We ran PBEsol+D3(BJ) on SrAl2P2 (P63/mmc) and found that its unit cell volume (10 atoms) is 218.3 Å³. We ran HSE03 on FrFeF6 (R-3m) and found that its unit-cell volume (hexagonal axes) is 461.0 Å³ and its number of atoms in the cell is 24. When Nb2MoS6 (Cm) is calculated with HSE06+D3(BJ), the unit-cell volume (Z = 2) is 314.8 Å³. We ran HSE12s on Ta5W (C2/m) and found that its cell volume is 212.3 Å³ and its number of atoms in the cell is 12. When BiRu2AsO6 (R3) is calculated with MACE-MPA-0 (machine-learned potential) (remark: doubtful: it relaxed to a cell whose proportions differ from the given one's by over 8%), the unit cell volume (hexagonal axes) is 383.7 Å³ and the number of atoms in the cell is 30. When Pt2SSe3 (P-1) is calculated with PBE+D3(BJ), the unit cell volume (12 atoms) is 230.6 Å³. We ran DFT-LDA on TaNiCuZn (F-43m) and found that its unit-cell volume (Z = 4) is 201.5 Å³ and its volume per atom is 12.59 Å³. When Ni3Zn (Pm-3m) is calculated with r²SCAN, the unit cell volume (4 atoms) is 44.08 Å³.